Simulation summary

EuYRh2B2N2 (space group P4mm) was studied in r2SCAN meta-GGA, where its site moments (Eu) equals 6.40 μB.
Within r2SCAN+U, Co2Pd2O7 (space group Fd-3m, no. 227) is found to have a site moments (Co) of 2.36 μB and a site moments (Pd) of -0.04 μB.
Within r2SCAN+rVV10, CaLaCu (space group I4mm, no. 107) is found to have a site moments (Ca) of 0.06 μB, a site moments (La) of 0.08 μB and a site moments (Cu) of 0.04 μB.
CaEuCu2Sb2 (space group P-3m1) was studied in r2SCAN meta-GGA, where its site moments (Eu) equals 6.88 μB.
NiCoPd2Te6 (space group R3) was studied in r2SCAN meta-GGA, where its site moments (Ni) equals 0.65 μB and its site moments (Co) equals 1.09 μB.
Within r2SCAN meta-GGA, La4CoGa (space group C2/c, no. 15) is found to have a site moments (Co) of 0.83 μB and a site moments (Ga) of -0.03 μB.
Within r2SCAN meta-GGA, KGdP2O7 (space group C2, no. 5) is found to have a site moments (Gd) of 6.85 μB.
Within r2SCAN meta-GGA, GdOsB2 (space group Pnma) is found to have a site moments (Gd) of 6.97 μB, a site moments (Os) of -0.12 μB and a site moments (B) of -0.03 μB.
Within r2SCAN+U, CaCr(PO4)2 (space group C2/m) is found to have a site moments (Cr) of 1.79 μB.
CrNi6Sb (space group P4/mmm, no. 123) was studied in r2SCAN meta-GGA, where its site moments (Cr) equals 2.50 μB.
Within r2SCAN meta-GGA, HfCoAl4 (space group Pmma) is found to have a site moments (Hf) of 0.10 μB and a site moments (Co) of 0.28 μB.
NbW2Te2Se4 (space group P3m1, no. 156) was studied in r2SCAN+rVV10, where its site moments (Nb) equals 0.35 μB.
Within r2SCAN meta-GGA, Fe3PtP4 (space group Pm, no. 6) is found to have a site moments (Pt) of -0.03 μB.
Within r2SCAN meta-GGA, La2Mg4CoPt (space group Amm2, no. 38) is found to have a site moments (Co) of 1.64 μB.
ThPuBr6 (space group R-3) was studied in r2SCAN+U, where its site moments (Th) equals 0.07 μB and its site moments (Pu) equals 5.54 μB.
Within r2SCAN+rVV10, K2NpPuSe4 (space group P2/m, no. 10) is found to have a site moments (Np) of 3.73 μB and a site moments (Pu) of 4.86 μB.